Compound & Space group & Theory & Result \\
\hline
Sr3Ir4Sn4 & I-43m & r2SCAN meta-GGA & unit cell volume 533.9 Å³; number of formula units Z 2 \\
In2MnTeO8 & Cmmm & r2SCAN meta-GGA & unit cell volume (24 atoms) 280.9 Å³; volume per atom 11.70 Å³ \\